Computed values

crystal	symmetry	method	remark	result
orthorhombic As2BrCl6K	No. 63	r2SCAN+rVV10	-	magnetic moment 0.00 μB/formula unit
orthorhombic CoMo3	No. 71	hybrid DFT (HSE06)	another spin order may be lower	magnetic moment 2.36 μB per formula unit
cubic FMg3N3Ta	No. 221	DFT (PBEsol)	-	total magnetic moment per formula unit 0.00 μB
tetragonal neodymium oxychloride	No. 129	PBE0	4f moments left out	magnetic moment 0.00 μB/formula unit
hexagonal Ge2NbTi3	No. 193	DFT (r2SCAN)	-	total magnetic moment per formula unit 0.00 μB
trigonal HfNa5Nb3O12	No. 143	DFT (r2SCAN)	-	magnetic moment 0.00 μB/formula unit
Ca6N3IBr2	P-3m1	DFT (r2SCAN)	-	magnetic moment 0.00 μB/formula unit
triclinic Ge3Li2NaS5Se	No. 2	HSEsol	-	magnetic moment per formula unit 0.00 μB
monoclinic Cr3Se4	C2/m	DFT (PBE)	-	total magnetic moment per formula unit 9.96 μB
Ni2Cu3	Immm	DFT (r2SCAN)	another spin order may be lower	net moment per formula unit 1.00 μB
TmMn2Ge2	I4/mmm	DFT (r2SCAN)	other calculations of this phase find no net moment	net magnetic moment 9.15 μB per formula unit
hexagonal CoFe	No. 187	DFT (r2SCAN)	doubtful; another spin order may be lower	net magnetic moment 4.39 μB/formula unit
monoclinic K2O6Pu	No. 12	DFT (r2SCAN)	-	net moment per formula unit 2.00 μB
rhombohedral CdSnTe2	No. 160	HSE06+D3	-	total spin moment 0.00 μB per formula unit
orthorhombic lithium metaarsenate	No. 70	r2SCANh	-	magnetic moment 0.00 μB/formula unit
MgMnPt6	P4/mmm	DFT (r2SCAN)	-	net magnetic moment 4.35 μB per formula unit
tetragonal CaO5Sr4	No. 87	HSEsol	-	magnetic moment per formula unit 0.00 μB
hexagonal Al2B2Cd5Ti2	No. 187	DFT (r2SCAN)	-	magnetic moment 0.00 μB per formula unit
tetragonal Ba4SSb2	No. 122	r2SCAN+rVV10	-	magnetic moment 0.00 μB per formula unit
orthorhombic CaSi2Sr4	No. 26	DFT (r2SCAN)	the magnetic order is undecided	net magnetic moment 0.39 μB/formula unit
monoclinic Co3Fe2Ga	No. 10	OFR2	another spin order may be lower	magnetic moment 9.87 μB/formula unit
monoclinic LiNaO4V2	No. 8	r2SCAN+U	-	total magnetic moment 0.00 μB/formula unit
ZrMoSi6	P4/mmm	PBEsol+SOC	-	total spin moment 0.23 μB/formula unit
orthorhombic AgAu3Rb3	No. 63	r2SCAN+rVV10	-	total spin moment per formula unit 0.00 μB
cubic copper(I) selenide	-	DFT (r2SCAN)	-	total magnetic moment per formula unit 0.00 Bohr magnetons
cubic AgRh5Se8	No. 216	DFT (r2SCAN)	-	total spin moment per formula unit 0.00 μB
cubic FeIn	No. 221	PBEsol+SOC	another spin order may be lower	magnetic moment per formula unit 2.14 μB
monoclinic As2CoMgO7	No. 5	r2SCAN+U	-	total magnetic moment 0.00 μB/formula unit
tetragonal Br5Cs2NbO	No. 129	DFT (r2SCAN)	-	total magnetic moment per formula unit 0.00 Bohr magnetons
orthorhombic AuO6Y3	No. 65	DFT (PBEsol)	-	total magnetic moment 0.00 μB per formula unit
alpha-ferric oxide	-	r2SCANh	-	net magnetic moment 0.00 μB per formula unit
Cu3Au-type MnPt3	-	DFT-LDA	-	total magnetic moment 4.13 μB per formula unit